Computed values

We ran r2SCAN+rVV10 shifted to the HSE06 gap on Cs2LaPrSe4 (P2/m) (remark: 4f levels left out) and found that its calculated energy difference ΔE (absorption onset minus band gap) is 0.34 eV, its direct absorption onset at α = 10 μm⁻¹ is 3.24 eV, its α at 589 nm (direct transitions only) is 0.00 per μm and its maximum theoretical PV efficiency for a 0.5-micrometer-thick absorber (direct absorption only) is 3.7 %.

When Ag$_2$Na$_2$Sb$_2$Sr (R-3m) is calculated with r2SCAN+rVV10 shifted to the HSE06 gap, the calculated energy difference ΔE (absorption onset minus band gap) is 0.31 eV, the direct absorption onset at α = 10 μm⁻¹ is 1.69 eV, the α at 589 nm (direct transitions only) is 15 per μm and the maximum theoretical PV efficiency for a 0.5-micrometer-thick absorber (direct absorption only) is 8.1 %.

When LaOPZn (R-3m) is calculated with r2SCAN shifted to the HSE06 gap, the calculated energy difference ΔE (absorption onset minus band gap) is 0.50 eV, the direct absorption onset at α = 10 μm⁻¹ is 2.89 eV, the α at 589 nm (direct transitions only) is 0.025 per μm and the maximum theoretical PV efficiency for a 0.5-micrometer-thick absorber (direct absorption only) is 11.4 %.

We ran r2SCAN+U shifted to the HSE06 gap on Br$_6$GaRbU (P-31c) and found that its calculated energy difference ΔE (absorption onset minus band gap) is 0.04 eV, its direct absorption onset at α = 10 μm⁻¹ is 4.03 eV, its α at 589 nm (direct transitions only) is 0.00 per μm and its maximum theoretical PV efficiency for a 0.5-micrometer-thick absorber (direct absorption only) is 6.4 %.